crystal  symmetry  method  result
D022 Al3Ti  -  GGA-PBEsol  volume of the conventional unit cell (Z = 2) 124.8 Å³
Sn2Te5  R-3m  r2SCAN+rVV10  volume of the unit cell (hexagonal axes) 678.5 Å³; number of formula units Z 3